DFT results

Within DFT (PBEsol), SrThI6 (R-3) is found to have a cell volume (hexagonal axes) of 1078 Å³, a number of formula units Z of 3 and a volume per atom of 44.92 Å³.
Al1 As2 B1 (P$\bar{6}$m2) was studied in r²SCAN+D3(BJ) (remark: doubtful: it relaxed to a cell whose proportions differ from the given one's by over 8%), where its cell volume (4 atoms) equals 91.89 Å³.
C5 Nb1 Si4 (Imm2) was studied in DFT-LDA, where its cell volume (Z = 2) equals 216.6 Å³ and its volume per atom equals 10.83 Å³.
Within mBEEF, zinc-blende Si$_{0.5}$Ge$_{0.5}$ (F$\bar{4}$3m) is found to have a cell volume of 169.4 Å³, a number of atoms in the cell of 8 and a volume per atom of 21.17 Å³.
Al1 B1 Ga1 N3 (P3m1) was studied in PET-OMAD-S (machine-learned potential), where its cell volume (Z = 1) equals 55.51 Å³.
Within HSEsol, cadmium aluminum sulfide (I$\bar{4}$2m) is found to have a cell volume of 306.2 Å³ and a number of formula units Z of 2.
Within HSE06+D3, AgI (Pnma) is found to have a cell volume (8 atoms) of 229.3 Å³.
Within RPBE, Ga1 Li1 P2 Sr1 (I$\bar{4}$m2) is found to have a cell volume (10 atoms) of 209.2 Å³.
barium manganese arsenide (I4/mmm) was studied in revTPSS, where its cell volume (Z = 2) equals 218.3 Å³.
Within PET-MAD-S 1.6 (machine-learned potential), S2 Se2 Te1 Zn5 (R3m) is found to have a cell volume (hexagonal axes) of 676.7 Å³, a number of formula units Z of 3 and a volume per atom of 22.56 Å³.
Within r2SCAN meta-GGA, Au1 Ca2 Mg1 (P4/mmm) is found to have a cell volume (Z = 1) of 108.6 Å³.
BaAgAl2 (C2/m) was studied in HSE06 hybrid DFT, where its cell volume (8 atoms) equals 218.6 Å³.